Calculated properties

At the DFT-r2SCAN level, Hf2ZnAl3 (P63/mmc) shows a mean Bader basin volume (Hf) of 17.2 Å³, a mean Bader basin volume (Zn) of 19.1 Å³ and a mean Bader basin volume (Al) of 15.8 Å³.

At the r2SCAN+rVV10 with HSE06 band edges level, fcc Al(100) on orthorhombic Sr₂In₂O₅(100) (remark: this method failed a lab check: a barrier's change between two metals on one substrate) shows an electron barrier of 0.21 eV and a hole barrier of 2.09 eV.

At the r2SCAN+rVV10 level, the bismuth niobium telluride BiNb₃Te₃ (P6₃/m) shows a reflectance (450 nm) of 39 %, a reflectance (550 nm) of 41 %, a reflectance (633 nm) of 44 % and a reflectance (650 nm) of 45 %.

At the DFT-HSE06 level, CsMgAsO₄ (R-3) shows a calculated least direct gap of 5.71 eV and a calculated band gap with spin-orbit coupling of 5.62 eV.